Computed values

PET-OMat-S (machine-learned potential) run on Ta2NbSi (space group Ama2) finished: unit cell volume (16 atoms) = 270.4 Å³
SCAN run on macedonite (PbTiO3) finished: unit cell volume (Z = 1) = 64.41 Å³
MACE-MPA-0 (machine-learned potential) run on BaSrZr2O6 (space group Imm2) finished: unit cell volume = 298.4 Å³, number of atoms in the cell = 20
r2SCAN+U run on AgWF8 (space group P2_1) finished: unit cell volume (20 atoms) = 330.2 Å³
r2SCAN-L run on TiWCAs (space group P-6m2) finished: unit cell volume = 106.6 Å³, number of formula units Z = 2, volume per atom = 13.32 Å³
r2SCAN-L run on B2Al2PSb2As (space group C2) finished: unit cell volume (16 atoms) = 318.8 Å³
DFT (r2SCAN) run on NaAgGa2S4 (space group I-4) finished: unit cell volume (16 atoms) = 355.6 Å³
PET-OMAD-S (machine-learned potential) run on Ge3Sn3S2Se4 (space group P-3m1) finished: unit cell volume = 273.8 Å³, number of formula units Z = 1
BEEF-vdW run on VFeNi2 (space group P4/mmm) (remark: doubtful) finished: unit cell volume = 45.96 Å³, number of formula units Z = 1
r2SCAN+rVV10 run on ZnGa2GeAs4 (space group I-42m) finished: unit cell volume = 358.1 Å³, number of formula units Z = 2
DFT-PBEsol run on SnSiO4 (space group P-42_1m) finished: unit cell volume = 118.6 Å³, number of formula units Z = 2
HSE06+D3 run on Be3Te8SeO16F12 (space group P1) finished: unit cell volume (Z = 1) = 570.4 Å³
PW91 run on ZrMoN2 (space group P-6m2) finished: unit cell volume = 51.74 Å³, number of formula units Z = 1
DFT-PBEsol run on TiCoAl4 (space group Amm2) finished: unit cell volume (12 atoms) = 170.3 Å³
hybrid DFT (HSE06) run on Pb3Nb2HfO9 (space group P-3m1) finished: unit cell volume (15 atoms) = 203.1 Å³
hybrid DFT (HSE06) run on A15 Nb3Sn (space group Pm-3n) finished: unit cell volume = 147.4 Å³, number of formula units Z = 2
DFT-PBE run on Sr3Pb (space group Pm-3m) finished: unit cell volume (Z = 1) = 160.5 Å³, volume per atom = 40.12 Å³
r2SCAN+U run on Na2MoSiF6 (space group Fm-3m) finished: unit cell volume = 698.8 Å³, number of atoms in the cell = 40
PET-OMat-S (machine-learned potential) run on NiAg2CuSn2 (space group Immm) finished: unit cell volume (Z = 2) = 219.8 Å³
DFT (r2SCAN) run on Nb5Ge4 (space group Pnma) finished: unit cell volume = 603.0 Å³, number of atoms in the cell = 36, volume per atom = 16.75 Å³
vdW-DF-cx run on HfZrO4 (space group P-4m2) finished: unit cell volume = 66.81 Å³, number of atoms in the cell = 6, volume per atom = 11.13 Å³
DFT (LDA) run on Cu5Ge (space group R32) finished: unit cell volume (hexagonal axes, Z = 3) = 208.0 Å³, volume per atom = 11.56 Å³
PET-OMAD-S (machine-learned potential) run on Pb4SbAsBr2 (space group I-4m2) finished: unit cell volume (Z = 2) = 500.4 Å³
DFT (r2SCAN) run on Ca2MgRuO6 (space group C2/m) finished: unit cell volume = 227.6 Å³, number of formula units Z = 2